We ran r2SCAN+rVV10 on W(110) on a tugarinovite-type WO2(111) substrate and found that its work of separation W_sep is 2.68 J/m^2, its W_ad (capped at 2γ_metal) is 2.68 J/m^2, its contact angle θ is 108 ° and its interface distance d_int is 1.58 Å.
When the Pnma GdScO3(100)/Ibam SiS2(110) interface, fit 2 is calculated with r2SCAN+rVV10, the work of separation W_sep is 0.294 J/m^2, the shortest nearest-neighbor distance across the interface is 2.88 Å and the interface dipole Δ is 0.628 eV.
We ran r2SCAN+rVV10 on the C2/c Bi2Se3O10(110)/I4/mmm BaO2(001) interface and found that its work of separation W_sep is 0.39 J/m^2, its shortest nearest-neighbor distance across the interface is 2.21 Å and its interface dipole Δ is 1.02 eV.
When the F-43m CdSe(110)/F-43m CdS(110) interface is calculated with r2SCAN+rVV10, the work of separation W_sep is 1.07 J/m^2 and the shortest nearest-neighbor distance across the interface is 2.52 Å.
When the Im-3m Cr(111)/P-3m1 La2O2S(0001) interface is calculated with r2SCAN+rVV10 (remark: this method failed a lab check: work of separation), the work of separation W_sep is 2.50 J/m^2.
When the Cmcm CaSO4(001)/P6_3mc AlN(10-10) interface is calculated with r2SCAN+rVV10, the work of separation W_sep is 0.779 J/m^2, the shortest nearest-neighbor distance across the interface is 1.89 Å and the interface dipole Δ is -0.598 eV.
When the I4/mmm ZrH2(112)/P6_3mc AlN(11-20) interface is calculated with r2SCAN+rVV10 (remark: this method failed a lab check: work of separation), the work of separation W_sep is 1.51 J/m^2.
We ran r2SCAN+rVV10 on the Pbam Ca2SnO4(101)/Fm-3m CdO(100) interface and found that its work of separation W_sep is 1.11 J/m^2, its shortest nearest-neighbor distance across the interface is 2.21 Å and its interface dipole Δ is -0.374 eV.
We ran r2SCAN+rVV10 on Ir(111) on Zr-ended CaZrO3(010) (orthorhombic perovskite structure) (remark: this method failed a lab check: a work of adhesion's change between two substrates) and found that its work of separation W_sep is 1.73 J/m^2, its W_ad (capped at 2γ_metal) is 1.73 J/m^2 and its contact angle θ is 114 °.
When the I4_1/amd Sn(100)/I4/mmm La2BiO2(103) interface, fit 2 is calculated with r2SCAN+rVV10, the work of separation W_sep is 0.752 J/m^2, the shortest nearest-neighbor distance across the interface is 2.21 Å and the ΔΦ (Sn relative to La2BiO2) is 0.515 eV.
When the Fm-3m ScS(100)/F-43m ZnSe(100) interface is calculated with r2SCAN+rVV10 (remark: this method failed a lab check: work of separation), the work of separation W_sep is 0.457 J/m^2.
We ran r2SCAN+rVV10 on Pnma CoB(210) on I4mm Pb2ZrTiO6(110) [perovskite (100)] (remark: this method failed a lab check: work of separation) and found that its work of separation W_sep is 1.59 J/m^2.
When the F-43m ZnS(100)/Pca2_1 Bi2MoO6(100) interface is calculated with r2SCAN+rVV10, the work of separation W_sep is 1.14 J/m^2, the shortest nearest-neighbor distance across the interface is 1.95 Å and the interface dipole Δ is 1.19 eV.
We ran r2SCAN+rVV10 on Fd-3m PrPt2(111) on P-3m1 BaMg2Sb2(0001) (remark: this method failed a lab check: work of separation) and found that its work of separation W_sep is 2.05 J/m^2.
We ran r2SCAN+rVV10 on the C2/c Ta2O5(100)/Ima2 Ca2Ga2O5(010) interface and found that its work of separation W_sep is 1.60 J/m^2, its shortest nearest-neighbor distance across the interface is 1.93 Å and its interface dipole Δ is 1.25 eV.
When the P6_3/mmc Ta3AlC2(0001)/P6_3/mmc SrAgP(10-10) interface is calculated with r2SCAN+rVV10 (remark: this method failed a lab check: work of separation), the work of separation W_sep is 2.37 J/m^2.